{"compound": "Na5P3S10", "space_group": "C2", "method": "r²SCAN+rVV10", "total spin moment [μB/formula unit]": 0.00}
{"compound": "Sr5CuV3O13", "space_group": "P63/m", "method": "DFT-r2SCAN", "total spin moment [μB per formula unit]": 0.00}
{"compound": "CaLa6Mg", "space_group": "C2/m", "method": "DFT-r2SCAN", "magnetic moment [μB/formula unit]": 0.00}
{"compound": "SrThF6", "space_group": "I41/a", "method": "r²SCAN+rVV10", "magnetic moment [μB/formula unit]": 0.00}